DFT results

Task: estimate the vdW-DF3-opt2 result for Mg4O5H2 in P-3m1.
Answer: ρ_calc 3.11 g/cm3 and energy relative to competing phases 13 meV per atom